Simulation summary

hexagonal K2ReH9 (potassium enneahydridorhenate) (space group No. 189) was studied in r²SCAN, where its E(VB) − E(VB−1) equals 0.01 eV.
LiBaUN3 (space group P21/m) was studied in r²SCAN, where its E(VB) − E(VB−1) equals 0.32 eV.
Within r2SCAN+rVV10, KHgTlTe (space group F-43m) is found to have an E(VB) − E(VB−1) of 0.78 eV.
orthorhombic Br7 Hg2 Rb3 (space group No. 65) was studied in r2SCAN+rVV10, where its E(VB) − E(VB−1) equals 0.12 eV.
orthorhombic Ge1 Li2 Mg1 Se4 (space group No. 31) was studied in r²SCAN, where its E(VB) − E(VB−1) equals 0.04 eV.
Ac4O4Se3 (space group Amm2) was studied in r²SCAN, where its E(VB) − E(VB−1) equals 0.00 eV.
monoclinic Na4Ru(NO2)6·H2O (space group No. 15) was studied in r²SCAN, where its E(VB) − E(VB−1) equals 0.00 eV.
monoclinic C3H16As2N2O8 (space group No. 15) was studied in r2SCAN+rVV10, where its E(VB) − E(VB−1) equals 0.00 eV.
triclinic C10H14N8O2 (space group No. 2) was studied in r2SCAN+rVV10, where its E(VB) − E(VB−1) equals 0.83 eV.
monoclinic Au1 Na1 O8 S2 (space group No. 14) was studied in r²SCAN, where its E(VB) − E(VB−1) equals 0.00 eV.
cubic Ra2 Sn1 (space group No. 225) was studied in r²SCAN, where its E(VB) − E(VB−1) equals 0.00 eV.
CaIn2P2 (space group R-3m) was studied in r2SCAN+rVV10, where its E(VB) − E(VB−1) equals 0.94 eV.
rhombohedral Ba3 O12 Sr1 W2 Zn2 (space group No. 160) was studied in r²SCAN, where its E(VB) − E(VB−1) equals 0.00 eV.
monoclinic C18H14N2O (space group No. 15) was studied in r2SCAN+rVV10, where its E(VB) − E(VB−1) equals 0.00 eV.
C14H21NO3 (space group P21) was studied in r2SCAN+rVV10, where its E(VB) − E(VB−1) equals 0.10 eV.
LiSGaF (LiSrGaF6) was studied in r²SCAN, where its E(VB) − E(VB−1) equals 0.00 eV.
β-trigermanium tetranitride was studied in r²SCAN, where its E(VB) − E(VB−1) equals 0.00 eV.
Within r2SCAN+rVV10, CsAlPo2 (space group C2/c) is found to have an E(VB) − E(VB−1) of 0.17 eV.
orthorhombic K3 O7 P2 Rb1 (space group No. 20) was studied in r²SCAN, where its E(VB) − E(VB−1) equals 0.00 eV.
Within r²SCAN, cubic Fe1 Si1 W1 (space group No. 216) is found to have an E(VB) − E(VB−1) of 0.00 eV.
Within r2SCAN+rVV10, C14H9Cl3N2 (space group P-1) is found to have an E(VB) − E(VB−1) of 0.17 eV.
Within r²SCAN, TlGaSiO4 (space group P63) is found to have an E(VB) − E(VB−1) of 0.00 eV.
Within r²SCAN, tetragonal Ba1 Cs2 O4 (space group No. 122) is found to have an E(VB) − E(VB−1) of 0.00 eV.
Within r²SCAN, Li2InSbS4 (space group P2/m) is found to have an E(VB) − E(VB−1) of 1.28 eV.